Simulation summary

α-aluminum(III) oxide, Ca dopant on an Al site adjacent to a Ca dopant on an Al site | HSE06 | ε(0/1-) − E<sub>v</sub> 1.50 eV | E<sub>c</sub> − ε(0/1-) 6.61 eV | ε(1-/2-) − E<sub>v</sub> 1.84 eV | E<sub>c</sub> − ε(1-/2-) 6.27 eV